First-principles data

| crystal | space group | method | result |
|---|---|---|---|
| Na3Cr2NpSe6 (sodium chromium neptunium selenide) | C2/m | r2SCAN | mean Bader basin volume V_Bader of Na 9.6 Å3; mean Bader basin volume V_Bader of Cr 11.4 Å3; mean Bader basin volume V_Bader of Np 21.1 Å3; mean Bader basin volume V_Bader of Se 33.4 Å3 |
| Hf2Pt9Al | P4/mmm | r2SCAN | mean Bader basin volume V_Bader of Hf 11.2 Å3; mean Bader basin volume V_Bader of Pt 17.7 Å3; mean Bader basin volume V_Bader of Al 5.7 Å3 |
| LiSc2SnO (lithium scandium tin oxide) | P4/mmm | r2SCAN | mean Bader basin volume V_Bader of Li 3.4 Å3; mean Bader basin volume V_Bader of Sc 11.7 Å3; mean Bader basin volume V_Bader of Sn 40.2 Å3; mean Bader basin volume V_Bader of O 14.1 Å3 |
| Sc6PdSn2 | P-62m | r2SCAN | mean Bader basin volume V_Bader of Sc 14.3 Å3; mean Bader basin volume V_Bader of Pd 38.0 Å3; mean Bader basin volume V_Bader of Sn 40.2 Å3 |
| Gd3OsAl3Ge2 (gadolinium osmium aluminum germanide) | P-62m | r2SCAN | mean Bader basin volume V_Bader of Gd 17.8 Å3; mean Bader basin volume V_Bader of Os 37.9 Å3; mean Bader basin volume V_Bader of Al 10.7 Å3; mean Bader basin volume V_Bader of Ge 29.3 Å3 |
| h-FeLuO3 | P6_3cm | r2SCAN+U | mean Bader basin volume V_Bader of Lu 11.4 Å3; mean Bader basin volume V_Bader of Fe 8.9 Å3; mean Bader basin volume V_Bader of O 13.3 Å3 |
| Zr4Ti | Ibam | r2SCAN | mean Bader basin volume V_Bader of Zr 23.1 Å3; mean Bader basin volume V_Bader of Ti 18.3 Å3 |
| intermetallic Mg3RhPd | Cmcm | r2SCAN | mean Bader basin volume V_Bader of Mg 6.5 Å3; mean Bader basin volume V_Bader of Rh 32.6 Å3; mean Bader basin volume V_Bader of Pd 30.0 Å3 |
| intermetallic Fe5Pt6Cu | Cmmm | r2SCAN | mean Bader basin volume V_Bader of Fe 9.9 Å3; mean Bader basin volume V_Bader of Pt 17.8 Å3; mean Bader basin volume V_Bader of Cu 10.4 Å3 |
| intermetallic CaMg11Al | C2/m | r2SCAN | mean Bader basin volume V_Bader of Ca 17.6 Å3; mean Bader basin volume V_Bader of Mg 16.3 Å3; mean Bader basin volume V_Bader of Al 69.4 Å3 |
| La3Co7Pd2 | R-3m | r2SCAN | mean Bader basin volume V_Bader of La 20.1 Å3; mean Bader basin volume V_Bader of Co 15.0 Å3; mean Bader basin volume V_Bader of Pd 17.4 Å3 |
| CaLaPd4Ge2 | P-6m2 | r2SCAN | mean Bader basin volume V_Bader of Ca 13.8 Å3; mean Bader basin volume V_Bader of La 22.0 Å3; mean Bader basin volume V_Bader of Pd 21.2 Å3; mean Bader basin volume V_Bader of Ge 20.0 Å3 |